First-principles data

LiN3·H2O in P63/mcm, CB electrons | HSE06 + SOC | Seebeck coefficient at 600 K (doping 1e+18 per cm³) -643 μV/K | Seebeck coefficient at 600 K (doping 1e+19 per cm³) -446 μV/K | Seebeck coefficient at 600 K (doping 1e+20 per cm³) -253 μV/K | Seebeck coefficient at 600 K (doping 1e+21 per cm³) -86 μV/K
sudovikovite (PtSe2), +1.5% uniaxial deformation along [11-20], cell otherwise fixed | rVV10 | lowest optical phonon at the zone centre (negative if imaginary) 146.6 cm⁻¹
amorphous Si56Mg32Sc12 oxynitride with 28% N | DFT (r2SCAN) (remark: a learned potential made the glass) | formation energy -2.445 eV/atom
AgAlGe2O6 in C2/c, Vac_O defect, 8f position, fractional coordinates 0.12, 0.11, 0.69, with the compound's decomposition products as reservoirs | r2SCAN with HSE06 band edges (remark: further charges may be stable) | formation energy with Fermi level in mid gap 2.86 eV
In2GeTe4 in I-42m | r2SCAN+rVV10 | nearest neighbours (In–Te) 2.82 Å | nearest neighbours (Ge–Te) 2.91 Å
ZnPt3O6 in Cmmm, N on O's site, site 8p at 0.21 0.37 0, in equilibrium with the phases into which the crystal would decompose | r2SCAN with HSE06 band edges (remark: further charges may be stable) | formation energy with Fermi level in mid gap 1.99 eV
Hg2Pb5S4Se3 in R3m | DFT (r2SCAN) | formation energy -0.5 eV per atom
AmTiO3Cl in C2/m | hybrid DFT (HSE06) | theoretical least direct gap 2.94 eV
GdAlO3(001) (Pnma) with a Cu2SnTe3(010) (Imm2) overlayer | r2SCAN+rVV10 | shortest distance across 2.00 Å | interface dipole 0.20 eV
Mg2CdZnSe4 in Cm, -0.8% biaxial strain parallel to (001) | DFT (r2SCAN) | theoretical smallest direct gap 2.163 eV
K4UO2(PO4)2 in P42/nmc | DFT (r2SCAN) | nearest neighbours (P–O) 1.52 Å | nearest neighbours (U–O) 1.82 Å | nearest neighbours (K–O) 2.70 Å
GaVO4 in Cmcm | DFT (PBEsol) | formation energy -2.2 eV per atom
Rb3IrO2 in Pnnm | r2SCAN+rVV10 | energy above hull 75 meV/atom | cohesive energy 3.64 eV/atom | density 5.38 g/cm³ | formation energy with spin-orbit coupling -0.998 eV/atom
Ni2CuAl4 in R3m, neutral Al vacancy (site 1 of 4), 28-atom cell, from the pure elements | PET-OMat-S (machine-learned potential) | formation energy 1.7 eV
Ba2InGa in P4/mmm | DFT (r2SCAN) | resistivity times mean free path along worst axis 484 ×10⁻¹⁶ Ω m²
Rb2Pt3PuO12 in R-3m | DFT (r2SCAN) | site moments (Pt) 0.27 μB | site moments (Pu) 1.21 μB
MgRuF6 in P-31c | r2SCAN shifted to the HSE06 gap | refractive index at long wavelengths 1.62 | electronic permittivity 2.63 | refractive index at 589 nm 1.65 | birefringence at long wavelengths 0.023 | birefringence at 589 nm 0.024 | onset of direct absorption at 1 per μm 2.56 eV
CaGe3O4 in P-62c | DFT (r2SCAN) | volume 15 Å³ per atom
NaC2O2 in P21/c | r2SCAN+rVV10 | theoretical widest gap near the Fermi level 2.864 eV | theoretical gap between filled and empty levels 2.864 eV
1L-phosphorene/1L-HfS3 | r2SCAN+rVV10 | binding energy 17.4 meV/Å² | spacing 3.45 Å | interface dipole 0.0957 eV
Ga2SbAs in I-42d, holes | r2SCAN + SOC (remark: The undoped crystal's own electrons and holes change the coefficient by 10 μV/K or more up to 10¹⁸ per cm³ at 900 K, and the second set's often at heavier doping and lower temperature too. Those values hang on the gap, and on giving electrons and holes the same relaxation time. r2SCAN usually makes a gap too narrow. HSE06 gives these bands a gap of 0.97 eV) | highest power factor over relaxation time (300 K) 5.5 ×10¹⁰ W/(m K² s) | highest power factor over relaxation time (600 K) 21 ×10¹⁰ W/(m K² s) | highest power factor over relaxation time (900 K) 43 ×10¹⁰ W/(m K² s)
Gd2OSe2 in Pnma | DFT (r2SCAN) | rms displacement at 298 K (Gd, a) 0.088 Å | rms displacement at 298 K (Gd, b) 0.080 Å | rms displacement at 298 K (Gd, c) 0.082 Å | rms displacement at 298 K (O, a) 0.084 Å | rms displacement at 298 K (O, b) 0.083 Å | rms displacement at 298 K (O, c) 0.082 Å
AgScS2 in I-42d | DFT (r2SCAN) | density 3.72 g/cm³ | energy above competing phases 135 meV/atom | cohesive energy 4.48 eV/atom
PbNb3S6 in P63/mcm | DFT (r2SCAN) | formation energy -1.2 eV per atom
ZrGe2CuN in P4/mmm | DFT (r2SCAN) | lowest optical phonon at the zone centre (negative if imaginary) -339.3 cm⁻¹
ScRhIrSn in I-4m2 | DFT (r2SCAN) (remark: metallic, and in good metals electrons carry most of the heat) | bulk over shear modulus 2.04 | longitudinal sound speed 5.17 km/s | transverse sound speed 2.81 km/s | mean sound speed 3.14 km/s | Debye temperature 367 K | minimum lattice thermal conductivity 0.93 W/(m K)
HfRe2 in P63/mmc | DFT (r2SCAN) | field gradient Vzz (Hf) -1.96 ×10²¹ V/m² | field gradient's asymmetry (Hf) 0.00 | quadrupole coupling size (Hf) 160 MHz | highest NQR line (Hf) 34.2 MHz
melt-quenched amorphous As33Sb26Se41 | r2SCAN with HSE06's shift (remark: a learned potential made the glass) | refractive index at 1550 nm 3.670
a-Fe65B28C7 | DFT (r2SCAN) (remark: a learned potential made the glass) | harmonic heat capacity (500 K) 0.569 J/(g K) | harmonic heat capacity (600 K) 0.584 J/(g K)
C4H6F4Li2N2O11S4 in P-1 | r2SCAN+rVV10 | electron mass (at 17° from a) 41 m_e
ScCo6Al5 in Cmmm, (021) surface, ending in half a plane of Sc over Co | DFT (r2SCAN) | surface energy 2.5 J/m²
Ba2ScIrO6 in Fm-3m | DFT (r2SCAN) | largest atomic moment 0.82 μB | magnetisation 0.17 T | size of the spin polarisation at Fermi level 100 % | lead of parallel spins over the best other order 39 meV per magnetic atom